Computed values

| formula | symmetry | method | result |
|---|---|---|---|
| Zr2GeSiO8 | I-4 | DFT (r2SCAN) | cell volume V (24 atoms) 244.6 Å³; volume per atom 10.19 Å³ |
| HfTiO4 | Pmmm | SevenNet-l3i5 (machine-learned potential) | conventional cell volume 141.3 Å³; number of atoms in the cell 12 |